{"compound": "Y2MnSi2", "space_group": "C2/m", "method": "r2SCAN meta-GGA", "formation energy relative to the convex hull [meV atom⁻¹]": 0.0, "E_coh [eV/atom]": 4.94, "DOS(EF) [per eV per atom]": 0.14, "unrenormalised electronic heat capacity coefficient [mJ/(mol K²)]": 1.65, "mass density [g/cm3]": 4.75}
{"compound": "CaAg2Bi2", "space_group": "P21/m", "method": "r2SCAN+rVV10", "formation energy relative to the convex hull [meV atom⁻¹]": 120, "E_coh [eV/atom]": 3.00, "DOS(EF) [per eV per atom]": 0.22, "unrenormalised electronic heat capacity coefficient [mJ/(mol K²)]": 2.60, "mass density [g/cm3]": 8.29, "ΔEf with SOC [eV/atom]": -0.249}
{"compound": "ScZr2C2", "space_group": "Immm", "method": "r2SCAN meta-GGA", "formation energy relative to the convex hull [meV atom⁻¹]": 58, "E_coh [eV/atom]": 6.90, "DOS(EF) [per eV per atom]": 0.43, "unrenormalised electronic heat capacity coefficient [mJ/(mol K²)]": 5.00, "mass density [g/cm3]": 5.32}
{"compound": "FeRh₆Pt₅", "space_group": "Immm", "method": "r2SCAN meta-GGA", "formation energy relative to the convex hull [meV atom⁻¹]": 30, "E_coh [eV/atom]": 5.56, "DOS(EF) [per eV per atom]": 1.24, "unrenormalised electronic heat capacity coefficient [mJ/(mol K²)]": 34.9, "mass density [g/cm3]": 15.96, "ΔEf with SOC [eV/atom]": -0.088}
{"compound": "CsLuAgTe3", "space_group": "Cmcm", "method": "r2SCAN+rVV10", "formation energy relative to the convex hull [meV atom⁻¹]": 38, "E_coh [eV/atom]": 3.72, "DOS(EF) [per eV per atom]": 0.38, "unrenormalised electronic heat capacity coefficient [mJ/(mol K²)]": 5.34, "mass density [g/cm3]": 6.46, "ΔEf with SOC [eV/atom]": -1.049}
{"compound": "SrSc₄Te₆", "space_group": "Cmcm", "method": "r2SCAN+rVV10", "formation energy relative to the convex hull [meV atom⁻¹]": 59, "E_coh [eV/atom]": 4.57, "DOS(EF) [per eV per atom]": 0.50, "unrenormalised electronic heat capacity coefficient [mJ/(mol K²)]": 12.9, "mass density [g/cm3]": 5.48, "ΔEf with SOC [eV/atom]": -1.488}
{"compound": "ordered ScTe₀.₂Se₀.₈", "space_group": "Immm", "method": "r2SCAN meta-GGA", "formation energy relative to the convex hull [meV atom⁻¹]": 74, "E_coh [eV/atom]": 4.92, "DOS(EF) [per eV per atom]": 0.64, "unrenormalised electronic heat capacity coefficient [mJ/(mol K²)]": 3.02, "mass density [g/cm3]": 5.19, "ΔEf with SOC [eV/atom]": -1.669}
{"compound": "Ca₂Au₃", "space_group": "Immm", "method": "r2SCAN meta-GGA", "formation energy relative to the convex hull [meV atom⁻¹]": 12, "E_coh [eV/atom]": 3.69, "DOS(EF) [per eV per atom]": 0.38, "unrenormalised electronic heat capacity coefficient [mJ/(mol K²)]": 4.45, "mass density [g/cm3]": 9.65, "ΔEf with SOC [eV/atom]": -0.804}
{"compound": "LaIrAl₅", "space_group": "P4/mmm", "method": "r2SCAN meta-GGA", "formation energy relative to the convex hull [meV atom⁻¹]": 73, "E_coh [eV/atom]": 4.77, "DOS(EF) [per eV per atom]": 0.24, "unrenormalised electronic heat capacity coefficient [mJ/(mol K²)]": 3.92, "mass density [g/cm3]": 5.71, "ΔEf with SOC [eV/atom]": -0.617}
{"compound": "Sr₂GeSi₂", "space_group": "C2/m", "method": "r2SCAN meta-GGA", "formation energy relative to the convex hull [meV atom⁻¹]": 90, "E_coh [eV/atom]": 3.81, "DOS(EF) [per eV per atom]": 0.39, "unrenormalised electronic heat capacity coefficient [mJ/(mol K²)]": 4.60, "mass density [g/cm3]": 3.90}
{"compound": "Ac₂HgO₂", "space_group": "I4/mmm", "method": "r2SCAN+rVV10", "formation energy relative to the convex hull [meV atom⁻¹]": 0.0, "E_coh [eV/atom]": 5.47, "DOS(EF) [per eV per atom]": 0.47, "unrenormalised electronic heat capacity coefficient [mJ/(mol K²)]": 5.50, "mass density [g/cm3]": 9.34, "ΔEf with SOC [eV/atom]": -2.670}
{"compound": "As₂Se", "space_group": "P3̄m1", "method": "r2SCAN+rVV10", "formation energy relative to the convex hull [meV atom⁻¹]": 27, "E_coh [eV/atom]": 2.99, "DOS(EF) [per eV per atom]": 0.07, "unrenormalised electronic heat capacity coefficient [mJ/(mol K²)]": 0.48, "mass density [g/cm3]": 5.54}
{"compound": "K2AgCaF6", "space_group": "P4/mmm", "method": "r2SCAN meta-GGA", "formation energy relative to the convex hull [meV atom⁻¹]": 41, "E_coh [eV/atom]": 4.04, "DOS(EF) [per eV per atom]": 0.11, "unrenormalised electronic heat capacity coefficient [mJ/(mol K²)]": 2.6, "mass density [g/cm3]": 3.37}
{"compound": "Ca₃Cu₉Ga₂", "space_group": "Immm", "method": "r2SCAN meta-GGA", "formation energy relative to the convex hull [meV atom⁻¹]": 74, "E_coh [eV/atom]": 3.51, "DOS(EF) [per eV per atom]": 0.41, "unrenormalised electronic heat capacity coefficient [mJ/(mol K²)]": 13.6, "mass density [g/cm3]": 5.77}
{"compound": "Eu₂NI", "space_group": "R3̄m", "method": "r2SCAN+rVV10", "formation energy relative to the convex hull [meV atom⁻¹]": 5, "E_coh [eV/atom]": 4.21, "DOS(EF) [per eV per atom]": 0.60, "unrenormalised electronic heat capacity coefficient [mJ/(mol K²)]": 5.68, "mass density [g/cm3]": 7.61, "ΔEf with SOC [eV/atom]": -1.451}
{"compound": "MgPd4Zn2Ga", "space_group": "P4/mmm", "method": "r2SCAN meta-GGA", "formation energy relative to the convex hull [meV atom⁻¹]": 10, "E_coh [eV/atom]": 3.63, "DOS(EF) [per eV per atom]": 0.28, "unrenormalised electronic heat capacity coefficient [mJ/(mol K²)]": 5.28, "mass density [g/cm3]": 9.35}
{"compound": "RuRh₂Pt₆", "space_group": "C2/m", "method": "r2SCAN meta-GGA", "formation energy relative to the convex hull [meV atom⁻¹]": 32, "E_coh [eV/atom]": 5.69, "DOS(EF) [per eV per atom]": 1.49, "unrenormalised electronic heat capacity coefficient [mJ/(mol K²)]": 31.59, "mass density [g/cm3]": 18.4, "ΔEf with SOC [eV/atom]": 0.003}
{"compound": "La₆RuPdPt₂", "space_group": "R3", "method": "r2SCAN meta-GGA", "formation energy relative to the convex hull [meV atom⁻¹]": 66, "E_coh [eV/atom]": 5.27, "DOS(EF) [per eV per atom]": 0.78, "unrenormalised electronic heat capacity coefficient [mJ/(mol K²)]": 18.4, "mass density [g/cm3]": 7.74, "ΔEf with SOC [eV/atom]": -0.716}
{"compound": "CaAg2Sn", "space_group": "Fm-3m", "method": "r2SCAN meta-GGA", "formation energy relative to the convex hull [meV atom⁻¹]": 89, "E_coh [eV/atom]": 3.11, "DOS(EF) [per eV per atom]": 0.21, "unrenormalised electronic heat capacity coefficient [mJ/(mol K²)]": 2.00, "mass density [g/cm3]": 7.24, "ΔEf with SOC [eV/atom]": -0.335}
{"compound": "ScCo₃GeC", "space_group": "P6/mmm", "method": "r2SCAN meta-GGA", "formation energy relative to the convex hull [meV atom⁻¹]": 51, "E_coh [eV/atom]": 5.24, "DOS(EF) [per eV per atom]": 0.25, "unrenormalised electronic heat capacity coefficient [mJ/(mol K²)]": 3.48, "mass density [g/cm3]": 7.39}
{"compound": "SrFe₂Si₂", "space_group": "I4/mmm", "method": "r2SCAN meta-GGA", "formation energy relative to the convex hull [meV atom⁻¹]": 108, "E_coh [eV/atom]": 4.35, "DOS(EF) [per eV per atom]": 0.34, "unrenormalised electronic heat capacity coefficient [mJ/(mol K²)]": 4.05, "mass density [g/cm3]": 4.77}
{"compound": "ScGa4", "space_group": "Imma", "method": "r2SCAN meta-GGA", "formation energy relative to the convex hull [meV atom⁻¹]": 69, "E_coh [eV/atom]": 3.42, "DOS(EF) [per eV per atom]": 0.29, "unrenormalised electronic heat capacity coefficient [mJ/(mol K²)]": 3.40, "mass density [g/cm3]": 6.27}
{"compound": "NiMn7(PO4)12", "space_group": "P1", "method": "r2SCAN+U", "formation energy relative to the convex hull [meV atom⁻¹]": 110, "DOS(EF) [per eV per atom]": 0.30, "unrenormalised electronic heat capacity coefficient [mJ/(mol K²)]": 48.3, "mass density [g/cm3]": 3.40}
{"compound": "La₃Fe₂Si₇", "space_group": "Cmmm", "method": "r2SCAN meta-GGA", "formation energy relative to the convex hull [meV atom⁻¹]": 156, "E_coh [eV/atom]": 4.92, "DOS(EF) [per eV per atom]": 0.38, "unrenormalised electronic heat capacity coefficient [mJ/(mol K²)]": 10.7, "mass density [g/cm3]": 5.30}